DFT results

F$_2$Pb (Fm-3m, No. 225) | WC | volume of the conventional unit cell (12 atoms): 206.4 Å³
Sc$_8$Sb$_4$S$_3$ (C2/m, No. 12) | DFT-r2SCAN | unit cell volume: 689.1 Å³ | number of atoms in the cell: 30
Ba$_2$MgAs$_2$ (Ibam, No. 72) | r2SCAN+rVV10 | unit cell volume: 633.8 Å³ | number of atoms in the cell: 20
Au$_3$Ag$_4$Sn$_2$ (C2/m, No. 12) | DFT-r2SCAN | unit cell volume: 336.6 Å³ | number of formula units Z: 2
Zr$_2$PtPd (Cmmm, No. 65) | r2SCAN+rVV10 | conventional cell volume: 146.4 Å³ | number of atoms in the cell: 8
In$_4$AgAu$_3$As$_8$ (P-1, No. 2) | DFT-PBEsol | unit cell volume (Z = 1): 345.7 Å³ | volume per atom: 21.61 Å³
KVCl$_6$ (F-43m, No. 216) | DFT-PBEsol | volume of the conventional unit cell (32 atoms): 877.8 Å³
Eu$_2$MgVO$_6$ (C2/m, No. 12) | DFT-r2SCAN | unit-cell volume: 227.4 Å³ | number of atoms in the cell: 20
Ru$_5$Mo (P-3m1, No. 164) | DFT-PBEsol | unit cell volume: 163.8 Å³ | number of atoms in the cell: 12
Na$_2$MgNiF$_7$ (Imma, No. 74) | PBE+U | unit-cell volume: 555.3 Å³ | number of formula units Z: 4 | volume per atom: 12.62 Å³
Ba2Pd4In5 (Fmmm) | DFT-r2SCAN | cell volume V: 1112 Å³ | number of atoms in the cell: 44
scheelite-type ScVO$_4$ | DFT-PBEsol | cell volume V: 246.8 Å³ | number of formula units Z: 4
CeN (Fm-3m, No. 225) | optB86b-vdW | cell volume V (Z = 4): 127.3 Å³
VMnIn$_2$ (F-43m, No. 216) | HISS | unit cell volume: 339.2 Å³ | number of atoms in the cell: 16 | volume per atom: 21.20 Å³
Zr$_3$GaSe (Cmcm, No. 63) | optPBE-vdW | volume of the conventional unit cell: 430.6 Å³ | number of formula units Z: 4
ScPt$_6$Zn (P4/mmm, No. 123) | DFT-HSE06 | unit cell volume: 121.4 Å³ | number of atoms in the cell: 8
3R-WS$_2$ | r2SCAN+rVV10 | cell volume (hexagonal axes, Z = 3): 162.5 Å³
In$_6$P$_4$SbAs (C222, No. 21) | DFT-PBEsol | volume of the unit cell: 653.7 Å³ | number of atoms in the cell: 24 | volume per atom: 27.24 Å³
Mg2NiCu (Fm-3m) | DFT-r2SCAN | cell volume (Z = 4): 230.1 Å³
Ti8Mo2NiPt (I4/mmm) | EAM (force field) | cell volume V: 395.3 Å³ | number of atoms in the cell: 24
GaPO$_2$S$_2$ (P1, No. 1) | WC | cell volume V (6 atoms): 110.1 Å³
TiVTa$_2$O$_8$ (Imm2, No. 44) | MACE-MPA-0 (machine-learned potential) | unit cell volume (Z = 2): 280.0 Å³
Ag3TlGa2Se6 (I-4) | HSEsol | unit-cell volume (Z = 4): 1221 Å³
Ta$_2$NbWS$_8$ (P-1, No. 2) | DFT-PBE (remark: doubtful: it relaxed to a cell whose proportions differ from the given one's by over 8%) | unit cell volume (12 atoms): 231.6 Å³